Calculations on Sr2Mg2BiSb (strontium magnesium bismuth antimonide) (I4mm, #107) (m/n superlattice, m = 1, n = 1) with PET-OMat-S (machine-learned potential) yield a Hill shear modulus of 22.07 GPa, an isotropic Young's modulus in the Voigt–Reuss–Hill (VRH) scheme of 54.68 GPa, a highest Γ-point phonon frequency of the simulation cell of 207.6 cm⁻¹, a Poisson's ratio (Voigt–Reuss–Hill average) of 0.238, a polycrystalline longitudinal sound velocity of 3.594 km/s and a polycrystalline transverse sound velocity of 2.106 km/s.
Calculations on intermetallic Nb2TaMo6 (C2/m, #12) with SevenNet-l3i5 (machine-learned potential) yield a Hill shear modulus of 47.57 GPa, an isotropic Young's modulus in the Voigt–Reuss–Hill (VRH) scheme of 133.9 GPa, a Poisson's ratio (Voigt–Reuss–Hill average) of 0.407, a polycrystalline longitudinal sound velocity of 5.381 km/s, a polycrystalline transverse sound velocity of 2.130 km/s and a Debye characteristic temperature from elastic data of 281.8 K.
With SevenNet-0 (machine-learned potential), we obtain for HfNiCuSi2 (I-4m2) a Hill shear modulus of 36.97 GPa, an isotropic Young's modulus in the Voigt–Reuss–Hill (VRH) scheme of 102.8 GPa, an elastic stiffness coefficient c11 of 176.8 GPa, an elastic stiffness coefficient c12 of 142.3 GPa, an elastic stiffness coefficient c13 of 136.1 GPa and an elastic stiffness coefficient c33 of 231.2 GPa.
With SevenNet-l3i5 (machine-learned potential), we obtain for intermetallic TiVNi8 (Pmmm, #47) a Hill shear modulus of 62.80 GPa, an isotropic Young's modulus in the Voigt–Reuss–Hill (VRH) scheme of 169.7 GPa, a Poisson's ratio (Voigt–Reuss–Hill average) of 0.351, a polycrystalline longitudinal sound velocity of 5.763 km/s, a polycrystalline transverse sound velocity of 2.760 km/s and a Debye characteristic temperature from elastic data of 410.0 K.
Calculations on Ba2IrRhSb2F2 (P-4m2, #115) with PET-MAD-S 1.6 (machine-learned potential) yield a Hill shear modulus of 23.58 GPa, an isotropic Young's modulus in the Voigt–Reuss–Hill (VRH) scheme of 62.06 GPa, an elastic stiffness coefficient c11 of 106.8 GPa, an elastic stiffness coefficient c12 of 35.99 GPa, an elastic stiffness coefficient c13 of 49.75 GPa and an elastic stiffness coefficient c33 of 53.20 GPa.
With GFN1-xTB (tight binding), we obtain for Ag2ZnBr2I2 (P1, #1) a Hill shear modulus of 6.22 GPa, an isotropic Young's modulus in the Voigt–Reuss–Hill (VRH) scheme of 16.18 GPa, a Poisson's ratio (Voigt–Reuss–Hill average) of 0.301, a polycrystalline longitudinal sound velocity of 2.115 km/s and a polycrystalline transverse sound velocity of 1.129 km/s.
Calculations on HgBe4Se2Te3 (R3m, #160) with SevenNet-0 (machine-learned potential) yield a Hill shear modulus of 12.32 GPa, an isotropic Young's modulus in the Voigt–Reuss–Hill (VRH) scheme of 34.50 GPa, an elastic stiffness coefficient c11 of 74.03 GPa, an elastic stiffness coefficient c12 of 41.86 GPa, an elastic stiffness coefficient c13 of 49.33 GPa and an elastic stiffness coefficient c33 of 94.05 GPa.
With SevenNet-l3i5 (machine-learned potential), we obtain for MgIn2HfO6 (magnesium indium hafnium oxide) (R-3, #148) (remark: doubtful: the cells may differ in a second way, such as a distortion that only some of them made, so their differences needn't come from the stated change) a Hill shear modulus of 65.16 GPa, an isotropic Young's modulus in the Voigt–Reuss–Hill (VRH) scheme of 167.0 GPa, an elastic stiffness coefficient c11 of 238.8 GPa, an elastic stiffness coefficient c12 of 104.7 GPa, an elastic stiffness coefficient c13 of 70.43 GPa and an elastic stiffness coefficient c33 of 192.3 GPa.
With SevenNet-0 (machine-learned potential), we obtain for Co3Si3Ge (Cm) a Hill shear modulus of 45.08 GPa, an isotropic Young's modulus in the Voigt–Reuss–Hill (VRH) scheme of 123.3 GPa, a highest Γ-point phonon frequency of the simulation cell of 371.8 cm⁻¹, a Poisson's ratio (Voigt–Reuss–Hill average) of 0.367, a polycrystalline longitudinal sound velocity of 5.950 km/s and a polycrystalline transverse sound velocity of 2.725 km/s.
With MACE-MPA-0 (machine-learned potential), we obtain for CaPb2WO6 (calcium lead tungsten oxide) (C2/m, #12) a Hill shear modulus of 37.35 GPa, an isotropic Young's modulus in the Voigt–Reuss–Hill (VRH) scheme of 100.4 GPa, a highest Γ-point phonon frequency of the simulation cell of 764.7 cm⁻¹, a Poisson's ratio (Voigt–Reuss–Hill average) of 0.344, a polycrystalline longitudinal sound velocity of 4.363 km/s and a polycrystalline transverse sound velocity of 2.129 km/s.
Calculations on B20 RuGe with DFT (PBEsol) yield a Hill shear modulus of 87.07 GPa, an isotropic Young's modulus in the Voigt–Reuss–Hill (VRH) scheme of 227.7 GPa, an elastic stiffness coefficient c11 of 269.6 GPa, an elastic stiffness coefficient c12 of 161.3 GPa, an elastic stiffness coefficient c44 of 119.7 GPa and a Poisson's ratio (Voigt–Reuss–Hill average) of 0.308.
With PET-OMat-S (machine-learned potential), we obtain for ordered Mg0.25Zn0.75Se0.25Te0.75 (Amm2, #38) a Hill shear modulus of 18.33 GPa, an isotropic Young's modulus in the Voigt–Reuss–Hill (VRH) scheme of 47.98 GPa, a Poisson's ratio (Voigt–Reuss–Hill average) of 0.309, a polycrystalline longitudinal sound velocity of 3.701 km/s, a polycrystalline transverse sound velocity of 1.947 km/s and a Debye characteristic temperature from elastic data of 210.3 K.
With DFT (PBEsol), we obtain for ZrHgS2 (R-3m) (remark: doubtful: it relaxed to a cell whose proportions differ from the given one's by over 8%) a Hill shear modulus of 16.11 GPa, an isotropic Young's modulus in the Voigt–Reuss–Hill (VRH) scheme of 39.72 GPa, an elastic stiffness coefficient c11 of 94.58 GPa, an elastic stiffness coefficient c12 of 17.91 GPa, an elastic stiffness coefficient c13 of 2.71 GPa and an elastic stiffness coefficient c33 of 28.51 GPa.
With EAM (force field), we obtain for intermetallic FePd3Cu (C2/m, #12) a Hill shear modulus of 48.56 GPa, an isotropic Young's modulus in the Voigt–Reuss–Hill (VRH) scheme of 133.0 GPa, a Poisson's ratio (Voigt–Reuss–Hill average) of 0.369, a polycrystalline longitudinal sound velocity of 4.689 km/s, a polycrystalline transverse sound velocity of 2.133 km/s and a Debye characteristic temperature from elastic data of 299.6 K.
With MACE-MPA-0 (machine-learned potential), we obtain for intermetallic Mg7Sn (I4/mmm, #139) a Hill shear modulus of 15.73 GPa, an isotropic Young's modulus in the Voigt–Reuss–Hill (VRH) scheme of 41.58 GPa, an elastic stiffness coefficient c11 of 55.26 GPa, an elastic stiffness coefficient c12 of 30.43 GPa, an elastic stiffness coefficient c13 of 30.66 GPa and an elastic stiffness coefficient c33 of 56.45 GPa.
With PET-MAD-S 1.6 (machine-learned potential), we obtain for ordered AlAs0.4Sb0.6 (R3m, #160) a Hill shear modulus of 31.18 GPa, an isotropic Young's modulus in the Voigt–Reuss–Hill (VRH) scheme of 78.94 GPa, an elastic stiffness coefficient c11 of 100.5 GPa, an elastic stiffness coefficient c12 of 35.39 GPa, an elastic stiffness coefficient c13 of 29.82 GPa and an elastic stiffness coefficient c33 of 115.0 GPa.